formula & space group & theory & result \\
\hline
Sr4Pt2Al3 & C2/m, no. 12 & r2SCAN & mean Bader charge (Sr) 1.20 e; mean Bader charge (Pt) -2.95 e; mean Bader charge (Al) 0.37 e \\
SrCoNiAs2 & I-4m2, no. 119 & r2SCAN & mean Bader charge (Sr) 1.42 e; mean Bader charge (Co) 0.17 e; mean Bader charge (Ni) 0.00 e; mean Bader charge (As) -0.80 e \\
ErIr3B2 & P6/mmm, no. 191 & r2SCAN & mean Bader charge (Er) 1.75 e; mean Bader charge (Ir) -0.62 e; mean Bader charge (B) 0.05 e \\
YAgCr2O8 & I-4, no. 82 & r2SCAN & mean Bader charge (Ag) 0.89 e; mean Bader charge (Y) 2.35 e; mean Bader charge (Cr) 2.21 e; mean Bader charge (O) -0.96 e \\
MoFeNi & C2/m, no. 12 & r2SCAN & mean Bader charge (Mo) 0.39 e; mean Bader charge (Fe) 0.03 e; mean Bader charge (Ni) -0.42 e \\
Sc3IrO & Cmcm, no. 63 & r2SCAN & mean Bader charge (Sc) 1.47 e; mean Bader charge (Ir) -2.78 e; mean Bader charge (O) -1.53 e \\
Ta3Mo7 & C2/m & r2SCAN & mean Bader charge (Ta) 0.60 e; mean Bader charge (Mo) -0.26 e \\
Na2CaPbO4 & P2/m, no. 10 & r2SCAN & mean Bader charge (Na) 0.87 e; mean Bader charge (Ca) 1.55 e; mean Bader charge (Pb) 1.97 e; mean Bader charge (O) -1.31 e \\
La2Co3RuSi4 & P-4m2 & r2SCAN & mean Bader charge (La) 1.54 e; mean Bader charge (Co) -0.50 e; mean Bader charge (Ru) -1.27 e; mean Bader charge (Si) -0.08 e \\
TlH2SCl & Pmma, no. 51 & r²SCAN+rVV10 & mean Bader charge (Tl) 0.73 e; mean Bader charge (H) 0.06 e; mean Bader charge (S) -0.12 e; mean Bader charge (Cl) -0.72 e \\
Ag2Al & P21/m, no. 11 & r2SCAN & mean Bader charge (Ag) -0.45 e; mean Bader charge (Al) 0.91 e \\
C3H18N9O8Ta & Pc & r²SCAN+rVV10 & mean Bader charge (Ta) 2.92 e; mean Bader charge (C) 1.84 e; mean Bader charge (O) -0.68 e; mean Bader charge (N) -1.33 e; mean Bader charge (H) 0.50 e \\
Sc5Pt3 & P4/ncc, no. 130 & r2SCAN & mean Bader charge (Sc) 1.53 e; mean Bader charge (Pt) -2.56 e \\
Ba2SrUO6 & P21/c, no. 14 & r2SCAN & mean Bader charge (Ba) 1.58 e; mean Bader charge (Sr) 1.60 e; mean Bader charge (U) 2.93 e; mean Bader charge (O) -1.28 e \\
LaMg2Pt & Cmcm, no. 63 & r2SCAN & mean Bader charge (La) 1.23 e; mean Bader charge (Mg) 1.03 e; mean Bader charge (Pt) -3.28 e \\
Na2PtBr5 & Cmcm & r²SCAN+rVV10 & mean Bader charge (Na) 0.87 e; mean Bader charge (Pt) 0.54 e; mean Bader charge (Br) -0.46 e \\
DyRh3Si2 & P6/mmm & r2SCAN & mean Bader charge (Dy) 1.75 e; mean Bader charge (Rh) -0.98 e; mean Bader charge (Si) 0.59 e \\
Rb3FeS3 & P21/c & r²SCAN+rVV10 & mean Bader charge (Rb) 0.80 e; mean Bader charge (Fe) 1.17 e; mean Bader charge (S) -1.19 e \\
Ba2Au7In & P-4m2, no. 115 & r2SCAN & mean Bader charge (Ba) 1.40 e; mean Bader charge (Au) -0.48 e; mean Bader charge (In) 0.57 e \\
Mg3FeO4 & Fmmm, no. 69 & r²SCAN+U & mean Bader charge (Mg) 1.75 e; mean Bader charge (Fe) 1.39 e; mean Bader charge (O) -1.66 e \\
WPd6Zn & P4/mmm, no. 123 & r2SCAN & mean Bader charge (W) 1.18 e; mean Bader charge (Pd) -0.28 e; mean Bader charge (Zn) 0.52 e \\
Li6Sr3Pb5 & Immm, no. 71 & r2SCAN & mean Bader charge (Li) 0.85 e; mean Bader charge (Sr) 1.32 e; mean Bader charge (Pb) -1.81 e \\
C4H10Cl2N6O4Zn & P21/c, no. 14 & r²SCAN+rVV10 & mean Bader charge (Zn) 1.41 e; mean Bader charge (C) 2.04 e; mean Bader charge (O) -1.27 e; mean Bader charge (N) -1.32 e; mean Bader charge (H) 0.49 e; mean Bader charge (Cl) -0.73 e \\
Y4Ni3Ir & Pmm2 & r2SCAN & mean Bader charge (Y) 1.56 e; mean Bader charge (Ni) -1.39 e; mean Bader charge (Ir) -2.07 e \\